According to r²SCAN, a neutral O vacancy in Ba2Nb5O9 (P4/mmm) (site 2h at 0.5 0.5 0.16, O-rich) has a defect formation energy (no ionic relaxation) of 6.55 eV and a change in net magnetic moment of 0.0 μB.
At the r²SCAN level, TiSnO4 (Cm) (at 600 K) shows a κ$_{L}$,a of 4.3 W/mK, a κ$_{ph}$ ∥ b of 5.1 W/mK and a lattice part of the thermal conductivity along c of 3.7 W/mK.
At the HSE level, K3ReS4 (Cmc21) shows a calculated minimum vertical gap between the valence and conduction bands of 1.82 eV.
At the r2SCAN+rVV10 with HSE06 band edges level, Pm-3m KTaO$_{3}$(110)/I-42d CuGaSe$_{2}$(101), fit 2 shows a barrier height for holes going from KTaO$_{3}$ to CuGaSe$_{2}$ of -2.94 eV and a barrier height for electrons going from CuGaSe$_{2}$ to KTaO$_{3}$ of -0.876 eV.
According to r²SCAN, cubic CsPbCl3 (Pm-3m) (+3% uniaxial strain along [110], other dimensions held) has a mean NN distance of 3.089 Å, a shortest bond length from Cl to its first coordination sphere of 2.837 Å and a maximum first-shell bond length around chlorine of 2.880 Å.
According to r2SCAN+U, CrSO$_{4}$·3H$_{2}$O (Cc) has an electron occupation of the 2p subshell per oxygen atom of 5.0 and an occupied O 2p band center relative to the valence band maximum of -5.98 eV.
According to r²SCAN, Ga$_{2}$Ge$_{2}$O$_{7}$ (P2$_{1}$/c) has an electron occupation of the 4s subshell per gallium atom of 0.5, an occupied Ga 4s band center relative to the valence band maximum of -5.78 eV, an electron occupation of the 4p subshell per gallium atom of 0.7, an occupied Ga 4p band center relative to the valence band maximum of -3.49 eV, an electron occupation of the 4s subshell per germanium atom of 0.5 and an occupied Ge 4s band center relative to the valence band maximum of -7.33 eV.
According to r²SCAN, Y4Au2Zn (R-3m) has a modulus of rigidity of 30.9 GPa, a Young's modulus (Y) of 80.7 GPa, a Poisson's ratio (μ) of 0.31, a ρ of 7.62 g cm⁻³, an incompressibility K of 69.3 GPa and an A^U of 0.19.
According to r2SCAN + spin-orbit coupling, p-type carriers in Mg$_{4}$TiN$_{4}$ (P-1) has a S (900 K, doping 1e+18 cm⁻³) of 822 uV/K, a S (900 K, doping 1e+19 cm⁻³) of 624 uV/K, a S (900 K, doping 1e+20 cm⁻³) of 426 uV/K and a S (900 K, doping 1e+21 cm⁻³) of 230 uV/K.
According to r²SCAN, Y$_{3}$RuPd$_{2}$ (P4/mmm) (remark: metallic, and in good metals electrons carry most of the heat) has a B/G of 2.53, a longitudinal sound velocity of 4.49 km s⁻¹, a sound velocity v$_{T}$ (shear mode) of 2.29 km s⁻¹, a Debye-averaged speed of sound of 2.56 km s⁻¹, a T$_{D}$ of 278 K and an amorphous limit of the lattice thermal conductivity of 0.67 W/mK.
According to HSE, Mg$_{3}$Hg$_{4}$Se$_{7}$ (R3m) (R3m order with 43% unlike pairs) has a calculated band gap of 0.8 eV.
According to r²SCAN, MgHfPt$_{4}$Zn$_{2}$ (P4/mmm) has a principal EFG component V$_{zz}$ at the Mg site of 0.43 ×10²¹ V/m², a η of the EFG at Mg of 0.00, a magnitude of e²qQ/h at the Mg site of 2.05 MHz, a maximum magnesium nuclear quadrupole resonance (NQR) frequency of 0.614 MHz and a η of the EFG at Hf of 0.00.
According to r2SCAN+rVV10, P21/c Sr2B2O5(001) on I-42d CuGaSe2(110) has a work of separation of 0.978 J/m^2, a closest atomic contact across the interface of 1.93 Å and a dipole potential step across the interface of -2.85 eV.
According to r²SCAN, TlNi$_{3}$ScHf$_{3}$Te$_{8}$ (Pm) has a cell volume per atom of 32 Å³ per atom.
At the r²SCAN level, double perovskite Ba$_{2}$ErSbO$_{6}$ shows an enthalpy of formation of -2.9 eV atom⁻¹.
According to r²SCAN, KY(TeO3)2 (Pnma) has an electron occupation of the 5p subshell per tellurium atom of 2.0, an occupied Te 5p band center relative to the valence band maximum of -4.07 eV, an electron occupation of the 2p subshell per oxygen atom of 5.0 and an occupied O 2p band center relative to the valence band maximum of -2.31 eV.
At the r2SCAN+rVV10 level, Cs$_{2}$RbInP$_{2}$ (Ibam) shows an average electron effective mass of 0.23 m0.
At the r²SCAN level, GdIn (P4/mmm) shows an unscreened intraband plasma energy of 3.84 eV, a lowest unscreened intraband plasma energy over electric-field directions of 2.54 eV, a first (lowest) plasmon energy of 12.37 eV, an α$_{s}$ (opaque sample) of 45 %, a fraction of daylight transmitted by a 10-nm-thick film of 23 % and a width of the energy range where the principal components of Re ε differ in sign of 0.00 eV.
At the r²SCAN level, La$_{2}$PdPt$_{3}$Sn$_{4}$ (P-4m2) shows a wavelength at the reflectance minimum of 460 nm and a reflectance at the dip minimum of 35 %.
According to r²SCAN, La$_{2}$Pd$_{3}$GaAs$_{4}$ (P-4m2) has a R(450 nm) of 47 %, a R(550 nm) of 51 %, a R(633 nm) of 49 % and a R(650 nm) of 49 %.
At the GGA-PBEsol level, NiPtF6 (R-3) (remark: doubtful) shows an average electron effective mass of 4.69 m0.
According to HSE06 + spin-orbit coupling, p-type carriers in SrCa$_{3}$Te$_{4}$ (Cmmm) has a peak thermoelectric power factor per relaxation time at 300 K of 5.0 ×10¹⁰ W/(m K² s), a peak thermoelectric power factor per relaxation time at 600 K of 13 ×10¹⁰ W/(m K² s) and a peak thermoelectric power factor per relaxation time at 900 K of 24 ×10¹⁰ W/(m K² s).
According to r²SCAN, scheelite-type SrMoO$_{4}$ has a magnetic moment of 0.0 μB/atom.
As measured, SiC (4H, P63mc) has a defect level below the conduction band of 0.74 eV (for Cr, donor, deeper level), a defect level below the conduction band of 0.15 eV (for Cr, acceptor) and a defect level below the conduction band of 0.15 eV (for Cr, acceptor, hexagonal site, DLTS and radiotracer). According to r2SCAN with HSE06 band edges, Cr on Si's site in 4H-SiC (P63mc) (site 2b at 1/3 2/3 0.25) has a (2+/+) thermodynamic transition level above the valence band edge of 0.10 eV, a (2+/+) thermodynamic transition level below the conduction band edge of 3.05 eV, a (+/0) thermodynamic transition level above the valence band edge of 0.51 eV, a (+/0) thermodynamic transition level below the conduction band edge of 2.64 eV, a (0/-) thermodynamic transition level above the valence band edge of 2.68 eV and a (0/-) thermodynamic transition level below the conduction band edge of 0.46 eV.
At the r2SCAN shifted to the HSE06 gap level, NaLaP$_{4}$O$_{12}$ (P2$_{1}$/c) shows an E$_{onset}$ (direct absorption, α = 1/μm) of 7.75 eV, a calculated excess of the optical onset over the energy gap of 0.03 eV, an E$_{onset}$ (direct absorption, α = 10/μm) of 7.89 eV, an absorption coefficient at 589 nm from direct transitions of 0.00 per μm and an ideal PCE at 0.5 μm absorber thickness (direct transitions only) of 0.0 %.
At the r2SCAN+rVV10 level, Au$_{3}$ZrTe$_{4}$ (P-43m) shows a principal EFG component V$_{zz}$ at the Zr site of 0.00 ×10²¹ V/m², a principal EFG component V$_{zz}$ at the Te site of -25.0 ×10²¹ V/m² and a η of the EFG at Te of 0.00.
At the r2SCAN+rVV10 with HSE06 band edges level, a $\mathrm{Sb_{Sn}}$ center in kesterite AgCuZnSnSe$_{4}$ shows a number of unpaired electrons in the +1 charge state of 0.00 and a number of unpaired electrons in the 0 charge state of 1.
According to r²SCAN, MgTa$_{4}$Ir$_{5}$ (P4/mmm) has an imaginary part of the interband dielectric function at 3 eV of 24 and an imaginary part of the interband dielectric function at 5 eV of 12.
At the r2SCAN+U level, Lu$_{2}$Cu$_{6}$ScIn$_{3}$O$_{12}$ (P-31m) shows a modulus of rigidity of 40 GPa and a Young's modulus (Y) of 109 GPa.
At the r²SCAN level, Y$_{2}$PtAu$_{3}$Ga$_{4}$ (P-4m2) shows a CIE L* of 80, an a* of 2, a CIELAB b* of 12 and a colour coordinate C* (CIELAB) of 12.
At the r²SCAN level, ZrNbSi (P4/nmm) shows an electronic DOS at the Fermi energy of 0.41 per eV per atom.
At the r2SCAN+rVV10 level, ordered Ga1.5Al0.5Cl3 (#36) shows an energy above hull (E$_{hull}$) of 117 meV/atom, an atomization energy per atom of 3.26 eV atom⁻¹ and a ρ of 2.66 g cm⁻³.